Within r2SCAN+D3(BJ), C<sub>16</sub>H<sub>22</sub>Br<sub>6</sub>F<sub>2</sub>N<sub>2</sub>Pb [#2] is found to have a unit cell volume of 609.8 Å³ and a number of formula units Z of 1.

Within HSE06, Cu2ZnSnTe2Se2 [C2] is found to have a unit cell volume (Z = 2) of 417.9 Å³.

Within r2SCAN+U, LiMg<sub>7</sub>GeV<sub>15</sub>O<sub>32</sub> [#146] is found to have a unit cell volume (hexagonal axes, Z = 3) of 1788 Å³ and a volume per atom of 10.64 Å³.

PtK<sub>2</sub>Cl<sub>4</sub> [#123] was studied in PBEsol, where its unit cell volume (Z = 1) equals 197.5 Å³ and its volume per atom equals 28.22 Å³.

Within r2SCAN+rVV10, YAg<sub>2</sub>KCl<sub>6</sub> [#146] is found to have a unit cell volume (hexagonal axes) of 798.3 Å³, a number of formula units Z of 3 and a volume per atom of 26.61 Å³.

Al<sub>2</sub>NP [#156] was studied in PBEsol, where its unit cell volume (4 atoms) equals 59.76 Å³.

Within r²SCAN, Y<sub>3</sub>Sb<sub>2</sub>Se [#71] is found to have a unit cell volume (Z = 2) of 335.4 Å³.

W3Ag2Ni [P4/mmm] was studied in LDA, where its unit cell volume equals 87.05 Å³ and its number of atoms in the cell equals 6.